DFT results

| compound | space group | theory | result |
|---|---|---|---|
| AuCaBr4 | P21/c, #14 | r2SCAN+rVV10 | unit-cell volume 357.8 Å³; number of formula units Z 2 |
| GaIn2Sb2As | Imm2, #44 | DFT-r2SCAN | cell volume V (12 atoms) 366.4 Å³ |
| NaCl-type cadmium sulfide | - | DFT-PBEsol | volume of the conventional unit cell (8 atoms) 158.0 Å³ |
| Co2Fe2CrB5 | P21/m, #11 | DFT-r2SCAN | volume of the unit cell 159.2 Å³; number of formula units Z 2 |
| K3ErCl6 | P21/c | r2SCAN+rVV10 | unit cell volume (Z = 4) 1144 Å³ |
| HoCo5Si | P63/mmc | DFT-PBE | unit cell volume 362.6 Å³; number of atoms in the cell 28; volume per atom 12.95 Å³ |
| Al2GaInSb4 | P-42m, #111 | MACE-MPA-0+D3(BJ) (machine-learned potential) | cell volume V 241.7 Å³; number of atoms in the cell 8; volume per atom 30.21 Å³ |
| ScZnGa2 | P4/mmm | DFT-r2SCAN | unit-cell volume 65.96 Å³; number of formula units Z 1 |